Calculated properties

With PBEsol on HSE06 bands+SOC, we obtain for electrons in orthorhombic Sb2Se3 in Pnma (remark: Along at least one direction, the mobility isn't converged) a carrier drift mobility in the a direction at room temperature of 16 cm²/(V s), a drift mobility along the b axis at room temperature of 130 cm²/(V s) and a μ_drift (∥ c, 300 K) of 44 cm²/(V s).